Calculated properties

Crystal & Symmetry & Method & Result \\
\hline
InGe2Bi & I-42d & r2SCAN+rVV10 & elongation of the equilibrium shape 1; flatness of the equilibrium shape 1.06; sphericity of the equilibrium shape 0.96 \\
CsC2N5 & C2/c & r²SCAN & elongation of the equilibrium shape 1.39; flatness of the equilibrium shape 1.73; share of the equilibrium shape on its main form of face 28 %; mean surface energy of the equilibrium shape 0.11 J/m²; formation energy of a 5 nm particle 0.071 eV per atom; sphericity of the equilibrium shape 0.83 \\
BaCu2O4 & Fmmm & r2SCAN+U & elongation of the equilibrium shape 1.89; flatness of the equilibrium shape 1.52; share of the equilibrium shape on its main form of face 80 %; mean surface energy of the equilibrium shape 0.50 J/m²; formation energy of a 5 nm particle -1.341 eV per atom; sphericity of the equilibrium shape 0.74 \\
K2SnBi & Pbcm & r2SCAN+rVV10 & elongation of the equilibrium shape 1.02; flatness of the equilibrium shape 1.104; share of the equilibrium shape on its main form of face 28 %; mean surface energy of the equilibrium shape 0.38 J/m²; formation energy of a 5 nm particle -0.349 eV per atom; sphericity of the equilibrium shape 0.95 \\
Ta3RhGe2C & F-43m & r²SCAN & elongation of the equilibrium shape 1; flatness of the equilibrium shape 1; mean surface energy of the equilibrium shape 1.44 J/m²; formation energy of a 5 nm particle -0.172 eV per atom \\